Task: estimate the WC result for Pd5Mg in P-62m (remark: doubtful).
Answer: density of states within about 0.2 eV of the Fermi level 1.263 states/eV per atom

Task: estimate the DFT (r2SCAN) result for LuCuGe in P63/mmc (in the unit cell of LuCuSi).
Answer: density of states within about 0.2 eV of the Fermi level 0.327 states/eV per atom

Q: What does DFT (r2SCAN) give for B27-titanium monoboride (+1.2% biaxial strain parallel to (010))?
A: The density of states within about 0.2 eV of the Fermi level is 0.470 states/eV per atom, the energy relative to the unstrained cell is 4.961 meV/atom and the mean in-plane stress, positive in tension is 6.054 GPa.

Q: What does GFN1-xTB (tight binding) give for 2H-niobium disulfide (strained +4.5% in shear between [1-100] and [0001])?
A: The density of states within about 0.2 eV of the Fermi level is 1.076 states/eV per atom, the energy relative to the unstrained cell is -13.56 meV/atom and the shear stress is -0.704 GPa.